Computed values

Crystal  Symmetry  Theory  Remark  Result  observed
HgN$_2$Br$_2$  C2/m, no. 12  r2SCAN+rVV10  -  calculated lowest direct bandgap 3.34 eV; calculated band gap including spin-orbit coupling 3.13 eV  -
Bi$_2$CeTl$_3$S$_6$  C2/m, no. 12  HSE06 hybrid DFT  -  calculated lowest direct bandgap 1.92 eV  -
AlCdNaAs$_2$  Cmc2$_1$, no. 36  HSE06 hybrid DFT  -  calculated lowest direct bandgap 1.17 eV  -
MgSe  Pm$\bar{3}$n, no. 223  HSE06 hybrid DFT  -  calculated lowest direct bandgap 3.37 eV; calculated band gap including spin-orbit coupling 3.33 eV  MgSe (zinc blende, F-43m): band gap = 4.05 eV (300 K); MgSe (zincblende, F-43m): band gap = 4.0 eV
MnHoO$_4$  I4$_1$/amd, no. 141  HSE06 hybrid DFT  4f levels left out  calculated lowest direct bandgap 3.26 eV  -
NpPbNa$_2$Cl$_8$  P2/m, no. 10  HSE06 hybrid DFT  -  calculated lowest direct bandgap 2.14 eV  -
C$_{10}$H$_8$Cl$_2$N$_2$S$_2$Sn  C2/c, no. 15  HSE06 hybrid DFT  -  calculated lowest direct bandgap 3.47 eV; calculated band gap including spin-orbit coupling 3.46 eV; calculated smallest direct gap including spin–orbit coupling (SOC) 3.47 eV  -
Ti$_2$HfO$_6$  Fddd, no. 70  HSE06 hybrid DFT  -  calculated lowest direct bandgap 4.06 eV  -
ZrGeTe$_4$  Cmc2$_1$, no. 36  PBE0  -  calculated lowest direct bandgap 1.62 eV  -
MgBaTe$_2$  Pnma, no. 62  r2SCAN+rVV10  -  calculated lowest direct bandgap 1.59 eV; calculated band gap including spin-orbit coupling 1.47 eV  -
YTlCl$_4$  C2/c, no. 15  HSE06 hybrid DFT  -  calculated lowest direct bandgap 5.07 eV; calculated band gap including spin-orbit coupling 4.85 eV; calculated smallest direct gap including spin–orbit coupling (SOC) 4.91 eV  -
CrLu$_2$O$_6$  C2/c, no. 15  HSE06 hybrid DFT  -  calculated lowest direct bandgap 2.97 eV  -
Cs2HgH2Br6  C2/m  r2SCAN+rVV10  -  calculated lowest direct bandgap 2.11 eV; calculated band gap including spin-orbit coupling 1.98 eV  -
FeNaCl$_4$  P2$_1$2$_1$2$_1$, no. 19  HSE06 hybrid DFT  -  calculated lowest direct bandgap 3.65 eV  -
Rb4Cu2BiSb  Amm2  HSE06 hybrid DFT  -  calculated lowest direct bandgap 1.57 eV; calculated band gap including spin-orbit coupling 1.23 eV; calculated smallest direct gap including spin–orbit coupling (SOC) 1.46 eV  -
InMnSrBr$_5$  C2/c, no. 15  HSE06 hybrid DFT  -  calculated lowest direct bandgap 4.26 eV  -